Calculations on Ca₂BiGaO₆ in R3 with r2SCAN yield a cell volume (hexagonal axes, Z = 3) of 372.3 Å³.